Computed values

According to PET-OMAD-S (machine-learned potential), rhombohedral Lu$_6$MoO$_{12}$ (R$\bar{3}$) has a V/N of 12.8 Å3/atom. At the RPA@r2SCAN level, the Pd-Ni-In compound PdNiIn (P4/nmm) shows a heat of formation of -0.24 eV per atom. According to r2SCAN, Pd2AsTe (P-6m2) has a main component V$_{zz}$ of the EFG tensor at As of 6.62 ×10²¹ V/m², an EFG asymmetry parameter η at the As site of 0.00, an abs(C$_Q$) for As of 49.8 MHz, a highest NQR transition frequency for As of 24.9 MHz, a main component V$_{zz}$ of the EFG tensor at Te of 1.56 ×10²¹ V/m² and an EFG asymmetry parameter η at the Te site of 0.00. At the r2SCAN+rVV10 level, IrO3F (P21/c) shows a V/N of 12.4 Å3/atom. At the r2SCAN level, the Au-Al compound Au$_3$Al (Pmmn) shows a V/N of 16.8 Å3/atom. According to GW (G0W0 from r2SCAN), monoclinic Cu1 Pr1 S2 (P21/c, #14) (remark: 4f levels left out) has a computed minimum direct energy gap of 1.93 eV, a quasi-particle pole strength at the valence band top of 0.72 and a quasi-particle pole strength at the conduction band bottom of 0.78. At the r2SCAN+rVV10 with HSE06 band edges level, the wurtzite-kesterite Ag$_2$ZnSiS$_4$(010)/hexagonal Si$_3$N$_4$(0001) heterointerface shows a ΔE$_v$ (Ag$_2$ZnSiS$_4$ relative to Si$_3$N$_4$) of 0.23 eV and a ΔE$_c$ (Ag$_2$ZnSiS$_4$ relative to Si$_3$N$_4$) of -2.58 eV. According to r2SCAN+rVV10 with HSE06 band edges, tetragonal VNi$_3$(112)/hexagonal BN(0001) (remark: this method failed a lab check: a barrier's change between two metals on one substrate) has a barrier height Φ$_{Bn}$ of 2.33 eV and a barrier height Φ$_{Bp}$ of 3.19 eV.